First-principles data

Calculations on CoNi2Cu (#99) with EAM (force field) yield a unit cell volume (Z = 1) of 44.68 Å³ and a volume per atom of 11.17 Å³.
With r2SCAN+rVV10, we obtain for KAl4O2N3 (#115) a conventional cell volume of 113.7 Å³ and a number of formula units Z of 1.
Calculations on Pb5S4Se (C2/m) with r2SCAN yield a unit-cell volume (20 atoms) of 544.2 Å³ and a volume per atom of 27.21 Å³.
With PBEsol, we obtain for Cu2In3Sn (#65) a unit cell volume (12 atoms) of 246.3 Å³ and a volume per atom of 20.53 Å³.
With PBEsol, we obtain for LiAgBi2O6 (#146) a unit cell volume (hexagonal axes) of 407.6 Å³, a number of formula units Z of 3 and a volume per atom of 13.59 Å³.
With PBEsol, we obtain for InScO3 (#167) a unit cell volume (hexagonal axes, 30 atoms) of 367.8 Å³.
With PBEsol, we obtain for In2AlGaO6 (#8) a unit cell volume of 227.1 Å³ and a number of atoms in the cell of 20.
With PET-MAD-S 1.6+D3(BJ) (machine-learned potential), we obtain for Cd2PbGeP4 (#82) a unit cell volume (16 atoms) of 388.3 Å³.
Calculations on BeCd2SeTe2 (I-4m2) with PET-OMat-S (machine-learned potential) yield a cell volume (12 atoms) of 351.8 Å³.
Calculations on UCo (I213) with PBE yield a unit cell volume of 251.0 Å³, a number of atoms in the cell of 16 and a volume per atom of 15.69 Å³.
With r2SCAN+rVV10, we obtain for CeNiSi2 (#63) a unit cell volume (Z = 4) of 269.6 Å³.
With revTPSS, we obtain for ZnGa (#63) a unit cell volume (Z = 4) of 125.0 Å³.
With r2SCAN, we obtain for K3Ca2HgF9 (#164) a cell volume V (Z = 1) of 264.6 Å³.
With r2SCAN+U, we obtain for ZrV4O12 (#148) a cell volume V (hexagonal axes) of 1661 Å³ and a number of formula units Z of 6.
With LDA, we obtain for Zn4La (#139) a cell volume of 176.2 Å³, a number of atoms in the cell of 10 and a volume per atom of 17.62 Å³.
With SevenNet-l3i5+D3(BJ) (machine-learned potential), we obtain for potassium sodium niobate (#123) a unit cell volume (10 atoms) of 129.2 Å³.
With r2SCAN, we obtain for TiGeSi (F222) a conventional cell volume (Z = 8) of 357.3 Å³ and a volume per atom of 14.89 Å³.
Calculations on MoNi3Si5 (#156) with r2SCAN yield a cell volume V (Z = 1) of 120.4 Å³ and a volume per atom of 13.38 Å³.
Calculations on CuInSiGeO6 (R3) with r2SCAN yield a volume of the conventional unit cell (hexagonal axes) of 282.0 Å³, a number of formula units Z of 3 and a volume per atom of 9.400 Å³.
Calculations on RuIr3O8 (#148) with vdW-DF2 yield a unit cell volume (hexagonal axes, Z = 3) of 381.7 Å³.
Calculations on zinc tin antimonide (#122) with HSEsol yield a unit cell volume of 490.1 Å³, a number of atoms in the cell of 16 and a volume per atom of 30.63 Å³.
With r2SCAN, we obtain for LaNb8N (P4/nmm) a unit cell volume of 379.8 Å³ and a number of formula units Z of 2.
With PET-OMat-S (machine-learned potential), we obtain for Ti2TaIn (#123) a unit cell volume of 74.20 Å³, a number of formula units Z of 1 and a volume per atom of 18.55 Å³.
With r2SCAN, we obtain for Ti5Nb5P6 (Amm2) a unit-cell volume (32 atoms) of 471.7 Å³ and a volume per atom of 14.74 Å³.
Calculations on aluminum nitride (#194) with vdW-DF2 yield a cell volume V (Z = 2) of 65.75 Å³ and a volume per atom of 16.44 Å³.
Calculations on Ga2Al2PAs3 (#115) with PBEsol yield a unit cell volume of 177.4 Å³, a number of atoms in the cell of 8 and a volume per atom of 22.17 Å³.
With MACE-MPA-0 (machine-learned potential), we obtain for Sn3Ge12C (P3m1) a cell volume V (16 atoms) of 387.7 Å³ and a volume per atom of 24.23 Å³.
Calculations on BaSrNF (#160) with r2SCAN+rVV10 yield a unit-cell volume (hexagonal axes, Z = 3) of 245.3 Å³ and a volume per atom of 20.44 Å³.
Calculations on TiNAt (Pmmn) with HSE06+D3(BJ) yield a cell volume (6 atoms) of 122.4 Å³ and a volume per atom of 20.40 Å³.
Calculations on Ga2Se2Te (#109) with HSE06 yield a unit-cell volume of 588.0 Å³ and a number of formula units Z of 4.
Calculations on PbSn2ZnTe4 (C2/m) with LDA yield a volume of the unit cell of 465.6 Å³ and a number of atoms in the cell of 16.
Calculations on C-type scandium oxide with rigid-ion Morse (force field) yield a volume of the unit cell of 962.9 Å³ and a number of formula units Z of 16.